At the PET-OMat-S (machine-learned potential) level, monoclinic NbPd2CoSi4 (niobium palladium cobalt silicide) (Pm) shows a cell volume V of 114.7 Å³ and a number of formula units Z of 1.

According to r²SCAN, triclinic Sr4RhSn11O16 (strontium rhodium tin oxide) (P1) has a cell volume V (32 atoms) of 578.6 Å³ and a volume per atom of 18.08 Å³.

According to rev-vdW-DF2, AlIn2N3 (C2/m) has a cell volume V (Z = 4) of 408.3 Å³ and a volume per atom of 17.01 Å³.

At the r2SCAN+rVV10 level, tetragonal Na-Ca-Pd-Bi compound Na2CaPdBi4 (P4/nmm) shows a cell volume V of 427.2 Å³ and a number of formula units Z of 2.

According to r2SCAN+rVV10, monoclinic ZrTaV2Se6 (zirconium tantalum vanadium selenide) (P21/m) has a cell volume V (Z = 2) of 414.8 Å³.

At the GGA-PBEsol level, trigonal ZrTiC2 (zirconium titanium carbide) (P-3m1) shows a cell volume V of 135.9 Å³ and a number of formula units Z of 3.

At the r²SCAN level, tetragonal Mg2Rh5CuSi2 (magnesium rhodium copper silicide) (P4/mbm) shows a cell volume V (Z = 2) of 286.4 Å³ and a volume per atom of 14.32 Å³.

At the r²SCAN level, triclinic Eu2CuGe4O12 (P-1) shows a cell volume V (19 atoms) of 258.0 Å³.

According to LAK, hexagonal Zr4HgC2Bi (P-6m2) has a cell volume V of 153.7 Å³ and a number of atoms in the cell of 8.

According to PET-OMat-S (machine-learned potential), orthorhombic GeSc2Te4 (F222) has a cell volume V of 825.6 Å³, a number of atoms in the cell of 28 and a volume per atom of 29.48 Å³.

According to GGA-PBEsol, MnNiF4 (P4/nbm) has a cell volume V (12 atoms) of 132.4 Å³.

According to PET-OMAD-S+D3(BJ) (machine-learned potential), orthorhombic GeTiO4 (Cmmm) has a cell volume V (Z = 2) of 117.1 Å³.

At the r²SCAN level, NbTiCo4 (F-43m) (remark: doubtful) shows a cell volume V (24 atoms) of 303.4 Å³ and a volume per atom of 12.64 Å³.

According to SCAN+rVV10, tetragonal Pt-Rh compound PtRh3 (P4/mmm) has a cell volume V of 55.03 Å³, a number of formula units Z of 1 and a volume per atom of 13.76 Å³.

At the r²SCAN level, tetragonal BeO (beryllium oxide) (P42/mnm) shows a cell volume V (8 atoms) of 57.12 Å³ and a volume per atom of 7.140 Å³.

At the r²SCAN level, triclinic SmAgUO5 (samarium silver uranium oxide) (P-1) shows a cell volume V of 238.6 Å³ and a number of atoms in the cell of 16.